Simulation summary

When rhombohedral ordered InGa0.5Al0.5O3 (#148) is calculated with hybrid DFT (HSE06), the conventional cell volume (hexagonal axes, 30 atoms) is 314.9 Å³.
When alpha-FeSi2 is calculated with DFT-PBE, the conventional cell volume is 37.56 Å³ and the number of formula units Z is 1.
When rhombohedral InB3N4 (#160) is calculated with DFT-PBEsol, the conventional cell volume (hexagonal axes, 24 atoms) is 189.5 Å³ and the volume per atom is 7.895 Å³.
We ran DFT (r2SCAN) on tetragonal TiNb2Pt (#131) and found that its conventional cell volume is 134.8 Å³ and its number of atoms in the cell is 8.
When monoclinic MgGeP2O8 (#12) is calculated with DFT (LDA), the conventional cell volume (Z = 2) is 242.5 Å³.
We ran PET-OMAD-S (machine-learned potential) on rocksalt CsF (#225) and found that its conventional cell volume is 210.2 Å³ and its number of atoms in the cell is 8.
When CsCdAs3O6 (R3) is calculated with DFT-PBEsol, the conventional cell volume (hexagonal axes) is 656.4 Å³ and the number of atoms in the cell is 33.
We ran DFT-PBEsol on tetragonal BaPbMo2O8 (#82) and found that its conventional cell volume (24 atoms) is 372.0 Å³.
We ran DFT (r2SCAN) on orthorhombic Ba3Al2Ge2 (#71) and found that its conventional cell volume (14 atoms) is 449.3 Å³.
We ran MACE-MPA-0 (machine-learned potential) on cubic ordered Ga0.5Al0.5As (#216) and found that its conventional cell volume is 1505 Å³ and its number of atoms in the cell is 64.
We ran DFT-PBE on Bi2ScAlO6 (P4/mmm) and found that its conventional cell volume (10 atoms) is 122.5 Å³ and its volume per atom is 12.25 Å³.
When monoclinic Sc2Ti2Se7 (#12) is calculated with DFT-PBEsol, the conventional cell volume (22 atoms) is 581.1 Å³.
When tetragonal HfWO5 (#107) is calculated with DFT-PBEsol, the conventional cell volume is 268.5 Å³, the number of atoms in the cell is 14 and the volume per atom is 19.18 Å³.
When zircon-type YAsO4 (I41/amd) is calculated with revPBE+D3, the conventional cell volume is 317.8 Å³ and the number of formula units Z is 4.
We ran DFT-PBEsol on Zr2Cu2SnSiP2 (P-4m2) and found that its conventional cell volume is 127.1 Å³, its number of atoms in the cell is 8 and its volume per atom is 15.89 Å³.
We ran r²SCAN+rVV10 on monoclinic CuInSe2 (#10) and found that its conventional cell volume (16 atoms) is 385.6 Å³.
When pilsenite (Bi4Te3) is calculated with DFT-PBE, the conventional cell volume (hexagonal axes, 21 atoms) is 765.5 Å³.
We ran PBE+U on CaCo2B2O7 (R3c) and found that its conventional cell volume (hexagonal axes, 72 atoms) is 1024 Å³.
When tetragonal Co2AgNi (#123) is calculated with SOGGA11, the conventional cell volume is 53.17 Å³, the number of atoms in the cell is 4 and the volume per atom is 13.29 Å³.
We ran PBE+D3 on RbClO3 (R3m) and found that its conventional cell volume (hexagonal axes, 15 atoms) is 270.0 Å³ and its volume per atom is 18.00 Å³.
When hexagonal Zr5Si3S (#193) is calculated with DFT-PBEsol, the conventional cell volume (Z = 2) is 319.3 Å³.
When orthorhombic Sr3MgPd3 (#63) is calculated with DFT-PBEsol, the conventional cell volume (Z = 4) is 708.5 Å³ and the volume per atom is 25.30 Å³.
We ran LAK on FeNi5As (P4/mmm) and found that its conventional cell volume is 88.07 Å³ and its number of formula units Z is 1.
When orthorhombic Sr2AgAuAsPO8 (#38) is calculated with WC, the conventional cell volume (28 atoms) is 404.1 Å³ and the volume per atom is 14.43 Å³.